Calculated properties

Q: What does r²SCAN shifted to the HSE06 gap give for cubic Au₃Dy₃Sb₄ [I4̄3d, #220] (remark: 4f levels left out)?
A: The long-wavelength index of refraction is 4.59, the optical dielectric constant is 21.1, the index of refraction n for 589 nm light is 5.37, the optical absorption edge at 1 μm⁻¹ (direct transitions only) is 1.26 eV, the calculated optical absorption onset relative to Eg is 0.31 eV and the optical absorption edge at 10 μm⁻¹ (direct transitions only) is 1.62 eV.

Task: estimate the MACE-MPA-0+D3(BJ) (machine-learned potential) result for In4PAsSb2 [R3m].
Answer: lowest zone-center optical phonon frequency (negative if imaginary) 27.20 cm^-1

Q: What does hybrid DFT (HSE06) give for amorphous SiO₂-MgO-La₂O₃ (molar ratio 69.9:20.8:9.3) (remark: a learned potential made the glass)?
A: The calculated bandgap energy with band tails included is 5.776 eV.

Q: What does DFT (r2SCAN) give for tetragonal CeScSi [I4/mmm, #139]?
A: The reflectance at a wavelength of 450 nm is 46 %, the reflectance at a wavelength of 550 nm is 46 %, the reflectance at a wavelength of 633 nm is 50 % and the reflectance at a wavelength of 650 nm is 50 %.

Task: estimate the DFT (r2SCAN) result for hR24-tungsten triboride.
Answer: phonon cut-off frequency ν_max 991 cm^-1, average phonon frequency ⟨ω⟩ 555 cm^-1, Debye temperature from the mean phonon frequency 1065 K, largest gap in the phonon spectrum 168 cm^-1, phonon zero-point energy EZP 103.2 meV per atom and constant-volume specific heat (Cv, 298 K) 0.266 J g⁻¹ K⁻¹

Task: estimate the DFT (r2SCAN) result for monoclinic FeMn₃ScTi [C2/m, #12].
Answer: formation enthalpy -0.07 eV per atom

Q: What does r²SCAN with HSE06 band edges give for a copper vacancy (V_Cu) in monoclinic CuPt₂S₄ [P2/m, #10] (at the chemical potential limit most favorable to the defect)?
A: The ΔHf (EF = E_VBM + Eg/2) is 0.83 eV.

Q: What does DFT (r2SCAN) give for the (114) surface of ZrAl3-type Pd3In [I4/mmm] (ending in Pd3In over Pd3In)?
A: The electron work function is 4.78 eV.

Task: estimate the DFT-PBEsol result for tetragonal B₂Ru₂Tb [I4/mmm, #139] (remark: without LO-TO splitting).
Answer: highest optical phonon frequency at Γ 565 cm^-1

Task: estimate the r²SCAN+U result for trigonal CrLaO₈P₂ [P3̄, #147].
Answer: constant-volume specific heat (Cv, 298 K) 0.514 J g⁻¹ K⁻¹

Q: What does hybrid DFT (HSE06) give for antisite sulfur on the silicon sublattice (S_Si) in orthorhombic Ag₂HgS₄Si [Pmn2₁, #31]?
A: The E(+1/+2) - E_VBM is 0.51 eV, the E_CBM - E(+1/+2) is 1.14 eV, the E(0/+1) - E_VBM is 0.72 eV and the E_CBM - E(0/+1) is 0.94 eV.

Task: estimate the DFT (r2SCAN) result for a (112̄)-oriented surface of monoclinic AlIrLa₂O₆ [P2₁/c, #14].
Answer: surface ionization potential 4.80 eV

Task: estimate the DFT (r2SCAN) result for a crystalline Ta gate on amorphous ZrO₂, with 2 interfacial O atoms per nm² (remark: a learned potential made the glass).
Answer: workfunction of the detached gate metal 4.771 eV and ideal work of separation with unrelaxed surfaces 3.715 J m-2

Q: What does HSE06 + SOC give for hole transport in tetragonal Ag₄Se₄Ti [I4̄2m, #121]?
A: The thermopower at 900 K for a doping level of 1e+18 cm⁻³ is 735 μV/K, the thermopower at 900 K for a doping level of 1e+19 cm⁻³ is 537 μV/K, the thermopower at 900 K for a doping level of 1e+20 cm⁻³ is 340 μV/K and the thermopower at 900 K for a doping level of 1e+21 cm⁻³ is 159 μV/K.

Q: What does DFT (r2SCAN) give for rhombohedral CuGaRh₂Sc₄ [R3̄m, #166]?
A: The DOS(EF) is 0.51 per eV per atom.

Q: What does r²SCAN+rVV10 give for trigonal CdCl₆NaPu [P3̄1c, #163]?
A: The local magnetic moment on Pu is 4.71 μ_B.